r2SCAN meta-GGA gives BiInTeO6 (P-31c) a 2p-projected electron count per O site in the occupied bands of 5.0 and an occupied O 2p band centre relative to the VBM of -2.89 eV. r2SCAN meta-GGA predicts that Ba2BiIr3O12 (C2/m, No. 12) has a ⟨V_Bader⟩(Ba) of 26.1 Å³, a ⟨V_Bader⟩(Bi) of 15.2 Å³, a ⟨V_Bader⟩(Ir) of 11.0 Å³ and a ⟨V_Bader⟩(O) of 12.7 Å³. r2SCAN+U shifted to the HSE06 gap gives NaCrP2O7 (P2_1/c, No. 14) an absorption threshold for vertical transitions at α = 1 μm⁻¹ of 5.32 eV, a theoretical blueshift of the absorption onset from the bandgap of 0.14 eV, an absorption threshold for vertical transitions at α = 10 μm⁻¹ of 6.23 eV, a 589 nm absorption coefficient due to k-conserving transitions of 0.00 per μm and a theoretical maximum power conversion efficiency of a 0.5 μm thick solar cell from direct absorption of 0.0 %. r2SCAN meta-GGA predicts that Y4Pd3Al (Pmm2, No. 25) has an ε2^inter(3 eV) of 7.9 and an ε2^inter(5 eV) of 5.9. r2SCAN meta-GGA gives BaZnOSe (P6_3mc, No. 186) a softest optical mode frequency at q = 0 (negative if unstable) of 46.10 cm^-1, a ⟨ε∞⟩ of 4.956, a n_avg (long-wavelength limit, mean over directions) of 2.226 and a birefringence (ne − no) of -0.255. r2SCAN meta-GGA predicts that CuMgP2O7 (P-1, No. 2) has an elastic constant C44 of 50.9 GPa, an elastic constant C55 of 82.8 GPa, an elastic constant C66 of 80.1 GPa, an elastic constant C14 of -5.5 GPa, an elastic constant C15 of 37.2 GPa and an elastic constant C16 of -9.2 GPa. PBEsol+DMFT at 600 K with U = 7.4 eV and a fixed double counting gives Fe2B3 (Cmcm, No. 63) (u: 7.4, double counting: fixed, bands: pbesol, kelvin: 600) a minimum of the magnetic-ion character at the VBM and at the CBM (DMFT, 0 if gapless or if the gap is set by a wide band) of 0.00 %. r2SCAN meta-GGA gives Cu2In2Se3S (C2, No. 5) (remark: without LO-TO splitting) a highest Γ-point phonon frequency of 292 cm^-1. MACE-MPA-0 (machine-learned potential) gives Mg2ZnS2Se (Cmc21) an E_form of -1.17 eV atom⁻¹. r2SCAN+U gives Sr4Mn3O10 (Cmce, No. 64) a shear modulus of 61 GPa and a Young's modulus E of 156 GPa. r2SCAN meta-GGA gives RbGaCr2O8 (C2/m, No. 12) a constant-volume specific heat (Cv, 298 K) of 0.562 J g⁻¹ K⁻¹. r2SCAN meta-GGA gives Sn4P3 (R-3m, No. 166) an Allen-Dynes logarithmic average frequency ωln calculated with the r2SCAN functional of 15.7 meV, a r2SCAN London penetration depth λL in the clean limit of 50 nm, a r2SCAN superconducting coherence length in the clean limit of 1535 nm and a r2SCAN-calculated λ × mean-squared phonon energy of 181 meV². HSE06 hybrid DFT predicts that Ti2FeIr2CoAl2 (P-4m2, No. 115) has a net spin moment of 0.12 μB per atom. r2SCAN meta-GGA predicts that YMoAlC (Pnma) has a net spin moment of 0.00 μB per atom. r2SCAN meta-GGA predicts that LiZr3Ir4 (I4/mmm, No. 139) has an ε2^inter(0.5 eV) of 35, an ε2^inter(0.75 eV) of 34, an ε2^inter(1 eV) of 31, an ε2^inter(1.25 eV) of 32, an ε2^inter(1.5 eV) of 32 and an ε2^inter(2 eV) of 19. r2SCAN + spin-orbit coupling predicts that electrons in the conduction band of KCa(CO3)F (P-6m2, No. 187) has a S at carrier concentration 1e+18 cm⁻³ and T = 300 K of -431 uV/K, a S at carrier concentration 1e+19 cm⁻³ and T = 300 K of -238 uV/K and a S at carrier concentration 1e+20 cm⁻³ and T = 300 K of -82 uV/K. r2SCAN meta-GGA gives Y2Ni2In (Cmmm, No. 65) a shear modulus of 39.4 GPa, a Young's modulus E of 102 GPa, a ν of 0.30, a ρ of 6.70 g cm⁻³, a hydrostatic bulk modulus of 83.7 GPa and an A^U of 0.75. r2SCAN meta-GGA gives K2Na2Eu4Nb2O13 (C2/c, No. 15) a NV (300 K) of 7.9e+20 cm⁻³, an E(VB) − E(VB−1) in the spin channel of the valence-band maximum of 0.00 eV and an energy distance to the opposite-spin VBM of 0.87 eV. r2SCAN meta-GGA predicts that a small hole polaron in AgCuS (Cmcm, No. 63) (remark: no self-trapped carrier was found) has an energy gain of the trapped state over the delocalized state of 0.00 eV. r2SCAN+rVV10 gives melt-quenched amorphous hafnium lanthanum oxynitride (La/(Hf+La) = 0.4, N/(N+O) = 0.17) (remark: a learned potential made the glass; this method failed its lab check; its conductivities tend to be low) a κAF(300 K) of 0.766 W/mK and a thermal diffusivity D at room temperature of 0.332 mm²/s. r2SCAN+U predicts that a (1 1 0)-oriented AlMoO3 surface (C2/c, No. 15) has an E_vac − E_VBM of 5.09 eV. r2SCAN meta-GGA predicts that La2Mg4CoPt (Amm2, No. 38) has a 5d-projected electron count per La site in the occupied bands of 2.8, a lanthanum 5d band centre (filled states only, Fermi level at zero) of -1.87 eV, a 4f-projected electron count per La site in the occupied bands of 0.2, a lanthanum 4f band centre (filled states only, Fermi level at zero) of -1.47 eV, a 3d-projected electron count per Co site in the occupied bands of 7.9 and a cobalt 3d band centre (filled states only, Fermi level at zero) of -2.14 eV. r2SCAN+U predicts that Sr2FeGe2O7 (P21212) has an E_hull of 0.0 meV/atom and a ρ of 4.48 g cm⁻³. HSE06 hybrid DFT gives Li2FeF6 (P4_2/mnm, No. 136) a theoretical smallest direct gap of 2.43 eV.